Computed values

PBEsol gives Cs2KAuSe2 (No. 72) a total magnetic moment of 0.00 μB/formula unit.